Computed values

We ran r²SCAN on Pt3Ge in Imma and found that its ⟨q_Bader⟩(Pt) is -0.30 e and its ⟨q_Bader⟩(Ge) is 0.91 e.
We ran r²SCAN on the 193Ir Mössbauer spectrum of tetragonal Y₂RhIr₄Ge₃ in #115 and found that its average isomer shift relative to Ir metal is 0.14 mm/s.
When chalcopyrite CuBS₂ is calculated with r2SCAN with independent particles and HSE06's gap, where absorption reaches 1 per μm (remark: 0.59 eV above the gap), the E(α = 1 μm⁻¹) is 3.33 eV.
When monoclinic C₆H₃KN₂O₄ in #9 is calculated with r2SCAN+rVV10, the avg. Bader vol. (K) is 21.4 Å3, the avg. Bader vol. (C) is 7.3 Å3, the avg. Bader vol. (O) is 16.8 Å3, the avg. Bader vol. (N) is 16.6 Å3 and the avg. Bader vol. (H) is 4.3 Å3.
When PtSn3S8 in R-3m (at 300 K) is calculated with r2SCAN+rVV10, the lattice thermal conductivity is 14 W m-1 K-1, the κL (isotopically pure) is 14 W m-1 K-1, the lattice thermal conductivity κL for 100 nm grains is 7.0 W m-1 K-1, the lattice thermal diffusivity is 8.5 mm²/s, the CV/V is 1.65 MJ/(m³ K) and the heat-capacity-weighted mean anharmonic linewidth relative to frequency (%) is 1.2.
We ran r²SCAN on AlN in P42/mnm and found that its electron effective mass in the ab plane is 0.35 m₀ and its effective electron mass in the c direction is 0.37 m₀.
We ran r²SCAN on tetragonal CaLaAlO₄ in #107 and found that its C11 is 283 GPa, its C12 is 98.9 GPa, its C13 is 132 GPa, its C33 is 230 GPa, its C44 is 103 GPa and its C66 is 120 GPa.
When monoclinic Hf₂ZrSnS₈ in #12 is calculated with HSE, the calculated band gap Eg is 0.73 eV.
We ran Stillinger-Weber (force field) on trigonal Hg₂Zn₄Se₃Te₃ in #156 and found that its arithmetic mean of the Voigt and Reuss shear moduli is 21.33 GPa, its isotropic Young's modulus in the Voigt–Reuss–Hill (VRH) scheme is 57.05 GPa, its elastic constant C11 is 91.09 GPa, its elastic constant C12 is 45.65 GPa, its elastic constant C13 is 40.67 GPa and its elastic constant C33 is 90.50 GPa.
We ran HSE on monoclinic CuHPO₃·2H₂O in #14 and found that its calculated band gap Eg is 4.40 eV.
When CaCu2Sn2 in C2/m (-1.5% uniaxial strain along [001], other dimensions held) is calculated with MACE-MPA-0 (machine-learned potential) (remark: without LO-TO splitting), the highest-frequency Γ mode without LO–TO splitting is 203 1/cm.
When triclinic Na₂Mn₃O₇ in #2 is calculated with r2SCAN+U, the C24 is 9.6 GPa, the C25 is 0.0 GPa, the C26 is 53.4 GPa, the C34 is 8.0 GPa, the C35 is -9.2 GPa and the C36 is 19.2 GPa.
We ran Stillinger-Weber (force field) on trigonal Cd₄Hg₂SSe₅ in #156 and found that its lowest zone-center optical phonon frequency (negative if imaginary) is 29.84 1/cm.
When orthorhombic Ba₂Mg₃In₄ in #64 is calculated with r²SCAN, the avg. Bader vol. (Ba) is 30.3 Å3, the avg. Bader vol. (Mg) is 11.7 Å3 and the avg. Bader vol. (In) is 43.0 Å3.
When orthorhombic K₅AlO₄ in #61 (temperature: 300) is calculated with GGA-PBEsol, the phonon contribution to the thermal conductivity along c at room temperature (Peierls–Boltzmann equation, GGA-PBEsol) is 0.76 W m-1 K-1.
When rhombohedral Nb₃V₃Ir₂ in #155 is calculated with r²SCAN, the real part ε1 of the complex permittivity for 633 nm light is -5.0 and the ε2 at 633 nm is 41.
We ran PET-MAD-S 1.6 (machine-learned potential) on trigonal YCu₃AsP in #164 (superlattice period 2 + 2) and found that its elastic constant C11 is 189.7 GPa, its elastic constant C12 is 86.13 GPa, its elastic constant C13 is 63.65 GPa, its elastic constant C33 is 147.0 GPa and its elastic constant C44 is 19.77 GPa.
We ran r²SCAN on rhombohedral Li₄SrAs₂ in #166 and found that its electron effective mass in the ab plane is 0.54 m₀ and its effective electron mass in the c direction is 0.31 m₀.
When a Mo(110)/Cu₃Al(100) stack is calculated with r2SCAN+rVV10, the work of separation per unit area is 3.99 J m-2, the closest atomic contact across the interface is 2.50 Å and the work function of the film minus that of the substrate is -0.208 eV.
We ran HSE06+D3 on zinc-blende Ge₀.₅Si₀.₅ and found that its atomic volume is 20.7 Å³ per atom.
When trigonal Ba₂CaH₆ in #164 is calculated with r²SCAN, the effective mass of electrons is 0.56 m₀.
We ran r²SCAN on ZrRhCu2 in I4/mmm and found that its incompressibility is 171 GPa.
When Ca2Pd4AgSb3 in P-4m2 is calculated with PET-OMat-S (machine-learned potential), the elastic constant C44 is 12.69 GPa, the Poisson's ratio (Hill) is 0.421, the vL (polycrystal) is 3.651 km s⁻¹, the transverse wave speed cT in a polycrystalline solid is 1.346 km s⁻¹ and the Debye temperature from elastic constants is 161.6 K.
We ran r²SCAN on hexagonal Ca₃PdGa₃Si₂ in #189 (remark: metallic, and in good metals electrons carry most of the heat) and found that its bulk/shear modulus ratio is 1.44, its longitudinal wave speed cL is 5.44 km s⁻¹, its shear wave velocity is 3.27 km s⁻¹, its Debye sound velocity vD is 3.61 km s⁻¹, its T_Debye is 398 K and its κL,min is 0.91 W m-1 K-1.